First-principles data

Compound & Symmetry & Method & Remark & Result \\
\hline
SrMn$_2$C$_2$ & I4/mmm & WC & other calculations of this phase find no net moment & total spin moment per formula unit 3.26 μB \\
Ba$_3$Fe$_7$O$_{12}$(BO$_3$) & R3 & r²SCAN & - & total magnetization 5.00 μB per formula unit \\
δ-MoN & P63mc & r²SCAN+rVV10 & - & magnetic moment 0.00 μB per formula unit \\
KNa$_2$AsS$_4$ & I-42m & HSEsol & - & total magnetic moment 0.00 μB/formula unit \\
Mg3Mn2HgS6 & P3m1 & B3PW91 & not the ground state & magnetic moment 10.00 μB per formula unit \\
Ca$_2$UPuN$_4$ & P2/m & r²SCAN & - & total magnetic moment 6.0 μB/formula unit \\
Cu$_3$NiO$_5$ & C2/c & r²SCAN+U & - & magnetic moment per formula unit 1.00 μB \\
Ga$_7$AlMo$_8$O$_{32}$ & Fmm2 & r²SCAN+U & - & net magnetic moment 0.00 μB/formula unit \\
Lu$_{10}$Mn$_{12}$CuC$_{18}$ & Cm & r²SCAN & the magnetic order is undecided & net magnetic moment 2.5 μB/formula unit \\
NaTaSiO5 & C2/c & r²SCAN & - & total magnetic moment 0.00 μB per formula unit \\
coesite (SiO$_2$) & - & r²SCAN & - & net magnetic moment 0.00 μB/formula unit \\
Rb2CaTiO4 & I-4 & r²SCAN & - & total magnetic moment per formula unit 0.00 μB \\
RhCuAg$_4$ & Pmmm & optB86b-vdW & - & net moment per formula unit 0.39 μB \\
Bi$_2$MnGaO$_6$ & Pc & r²SCAN+U+rVV10 & the magnetic order is undecided & total magnetic moment per formula unit 4.0 μB \\
HfZrCo$_2$Au$_2$Zn$_2$ & P-4m2 & WC & another spin order may be lower & total spin moment 1.81 μB/formula unit \\
InAl$_2$P$_3$ & Imm2 & r²SCAN & - & net moment 0.00 μB/formula unit \\
Ag3Ge5As6 & I-43m & r²SCAN & - & total magnetization 0.00 μB per formula unit \\
Li$_3$LuO$_3$ & P2$_1$/m & r²SCAN & - & net moment per formula unit 0.00 μB \\
ScAs$_3$S$_6$ & P6$_3$ & r²SCAN+rVV10 & - & total magnetic moment 0.00 μB per formula unit \\
Ba$_3$CdIn$_2$ & P-3m1 & r²SCAN & - & net moment per formula unit 0.00 μB \\
Li$_2$Y$_2$FeS$_5$ & C2/m & r²SCAN & - & total magnetic moment 0.00 μB/formula unit \\
Cr$_6$B$_2$Sn$_5$ & Amm2 & GGA-PBE & - & net magnetic moment 0.00 μB per formula unit \\
Bi$_2$MnTiO$_6$ & R3 & r²SCAN+U & - & magnetic moment 0.00 μB per formula unit \\
YAuO$_2$ & P6$_3$/mmc & r²SCAN & - & magnetic moment 0.00 μB/formula unit \\